First-principles data

As in place of Ge or Si at the interface of SiO2 on Si0.5Ge0.5(001), 1.62×10¹⁴ per cm² by DFT-HSE06 (remark: includes band bending; an idealized interface; this method failed its lab check) -> dopant-induced potential step at the SiO2/Si0.5Ge0.5 interface (positive when SiO2 bands rise relative to Si0.5Ge0.5) -0.68 eV